DFT results

According to r2SCAN, the (10-10) surface plane of Ga3Ni2 (P-3m1) (NiGa-terminated, with NiGa beneath) has a WF of 4.45 eV.
According to r2SCAN, the (101) surface plane of Zn3Y2 (Immm) has a WF of 3.05 eV.
At the r²SCAN+D4 level, the (0001) surface plane of 1T-titanium diselenide shows a WF of 5.52 eV.
At the r2SCAN level, the (010) surface plane of RuSnTe (P2_1/c) (Sn-terminated, with Te beneath) shows a WF of 4.70 eV.